CdS (space group P63mc), on the lattice of CdSe | GGA-PBE (remark: doubtful) | static dielectric constant 13.5 [experimental value: unstrained CdS (wurtzite, P63mc): static permittivity 8.7 (298 K, clamped)]
ZnLi2B2O5 (space group No. 33) | HSE | computed least direct gap 6.50 eV | density 3.79 g/cm³ | energy above competing phases 65 meV/atom
TiSSe (space group No. 156), two-dimensional (2D) nanosheet, 3L | DFT-LDA | cleavage energy 0.37 J/m²
ordered Si0.5Sn0.5 (space group No. 187), under biaxial strain of +2.25% in the (0001) plane, other dimensions fixed | MS2 | computed band gap 0.29 eV
SrGaSiH (space group P3m1) | revPBE | computed smallest direct gap 1.262 eV
Rb2SiI6 (space group No. 128) | r²SCAN+rVV10 | formation energy -0.91 eV per atom
TlAg2Ba (space group No. 51) | GGA-PBEsol | volume 26.5 Å³ per atom
InY2NaS4 (space group No. 10) | HSE | computed band gap 1.23 eV